When Hf2MoSnTe6S2 (space group P2/m) is calculated with HSE06 (remark: another spin order may be lower), the net moment per formula unit is 2.68 μB.

We ran PBE on AsHLaLi (space group P-6m2, No. 187) and found that its total magnetic moment per formula unit is 0.00 μB.